DFT results

compound, symmetry, case, functional, remark, result
Ba4 Fe2 O10 Pt1, No. 64, -, r2SCAN+SOC, -, orbital magnetic moment of platinum with spins along the a axis -0.006 Bohr magnetons; Pt orbital moment for magnetization along the c axis 0.000 Bohr magnetons
amorphous Nb44Ti38W11Si7 oxide, -, -, r2SCAN+rVV10, a learned potential made the glass, Cahill minimum lattice thermal conductivity at 300 K 0.86 W/m-K; Cahill-Pohl minimum thermal conductivity at high temperature 0.94 W/m-K; vL 4.64 km/s; transverse sound velocity 2.56 km/s
C3 Ga3 Hf4 Nb2, No. 15, -, DFT (r2SCAN), -, calculated bandgap 0.00 eV
Dy1 Li3 Sb2, No. 164, hole transport, r2SCAN+SOC, "The undoped crystal's own electrons and holes change the coefficient by 10 μV/K or more up to 10¹⁹ per cm³ at 300 K, up to 10²⁰ at 600 K and up to 10²⁰ at 900 K, and the second set's often at heavier doping and lower temperature too. Those values, of which some even have their sign reversed, hang on the overlap, and on giving electrons and holes the same relaxation time. r2SCAN can close a real gap. In the DFT code and without spin-orbit coupling, HSE06 gives these bands a gap of 0.12 eV", maximum PF/τ at 300 K 2.5 ×10¹⁰ W/(m K² s); maximum PF/τ at 600 K 9.4 ×10¹⁰ W/(m K² s); maximum PF/τ at 900 K 21 ×10¹⁰ W/(m K² s)